Compound; Space group; System; Method; δ(Np) relative to NpAl2 [mm/s]
SrBeNpN3; P21/m; 237Np Mössbauer spectrum; r²SCAN; -30
Ba2ErNpS6; P21/c; 237Np Mössbauer spectrum; r²SCAN+rVV10; -22
CsMgNpF6; Imma; 237Np Mössbauer spectrum; r²SCAN; 38
Li2MnNpCl8; P2/m; 237Np Mössbauer spectrum; r²SCAN; -5
KNiNpSe3; P21/m; 237Np Mössbauer spectrum; r²SCAN+rVV10; 11
MnNp2Cl8; C2/m; 237Np Mössbauer spectrum; r²SCAN+rVV10; 31
CsTl2NpI8; P-1; 237Np Mössbauer spectrum; r²SCAN; 2
Ba4NpZr3O12; Im-3m; 237Np Mössbauer spectrum; r²SCAN; -14
CsInNpCl6; P312; 237Np Mössbauer spectrum; r²SCAN; -4